Task: estimate the r2SCAN+rVV10 result for orthorhombic NbTa2Ru3 (Cmmm, orthorhombic) (remark: doubtful: the cell and its end members may not have kept one structure).
Answer: mixing enthalpy with respect to Cmmm NbTa5 and Cmmm NbRu5 -211.6 meV atom⁻¹